Computed values

Within r2SCAN, interstitial H next to interstitial O in monoclinic ZrO2 [P21/c] is found to have a (+1/−1) level relative to the valence band maximum of 1.29 eV and a (−1/−3) level relative to the valence band maximum of 3.80 eV.
S(Si) in tetragonal silicon disulfide was studied in HSE06, where its (+2/+1) level relative to the valence band maximum equals 0.60 eV, its (+2/+1) level's depth below the conduction band minimum equals 3.60 eV, its (+1/0) level relative to the valence band maximum equals 1.29 eV, its (+1/0) level's depth below the conduction band minimum equals 2.91 eV, its (0/−1) level relative to the valence band maximum equals 2.34 eV and its (0/−1) level's depth below the conduction band minimum equals 1.86 eV.
Ca(Pr) in Pr2(HPO3)3·H2O [P21/c] (Wyckoff position 4e at (0.09, 0.21, 0.46)) was studied in DD-RSH-CAM (remark: further charges may be stable; 4f levels left out), where its (0/−1) level relative to the valence band maximum equals 2.36 eV and its (0/−1) level's depth below the conduction band minimum equals 7.45 eV.
Vac(Cd) in β-cadmium diphosphide was studied in r²SCAN with HSE06 band edges (remark: further charges may be stable), where its (−1/−2) level relative to the valence band maximum equals 0.84 eV and its (−1/−2) level's depth below the conduction band minimum equals 1.30 eV.
P on Ga's site in amorphous InGaZnO4 (mean over sites) was studied in HSE06 (remark: this method failed its lab check; a learned potential made the glass; only 2 of 6 sites gave a value), where its (+2/+1) level relative to the valence band maximum equals 3.01 eV, its (+2/+1) level's depth below the conduction band minimum equals -0.27 eV and its (+1/0) level relative to the valence band maximum equals 2.90 eV.
H(i) in PbTi3O7 [P21/m] was studied in DD-RSH-CAM, where its (+1/0) level relative to the valence band maximum equals 3.24 eV and its (0/−1) level relative to the valence band maximum equals 3.75 eV.
Within HSE06, Ni(Zn) in Zn3GaAlSe6 [R3] is found to have a (0/−1) level relative to the valence band maximum of 1.82 eV and a (0/−1) level's depth below the conduction band minimum of 0.76 eV.
O(F) in Rb2ThF6 [P-62m] (Wyckoff position 3f (0.22, 0, 0)) was studied in r²SCAN with HSE06 band edges, where its (+2/+1) level relative to the valence band maximum equals 0.80 eV, its (+2/+1) level's depth below the conduction band minimum equals 7.93 eV, its (+1/0) level relative to the valence band maximum equals 1.91 eV, its (+1/0) level's depth below the conduction band minimum equals 6.81 eV, its (0/−1) level relative to the valence band maximum equals 3.90 eV and its (0/−1) level's depth below the conduction band minimum equals 4.82 eV.